Computed values

With DFT (r2SCAN), we obtain for BaNb<sub>8</sub>O<sub>14</sub> in Pbam a nearest neighbours (Nb–O) of 1.93 Å and a nearest neighbours (Ba–O) of 2.78 Å.

With DFT (r2SCAN), we obtain for delta-NiIn in Pm-3m a mean ε2 of the transitions between bands from 800 to 2500 nm of 2.8, a mean absorption of a small sphere in water from 700 to 1350 nm of 10.8 μm² per μm³ and a mean absorption of a small sphere in water from 400 to 700 nm of 18.4 μm² per μm³.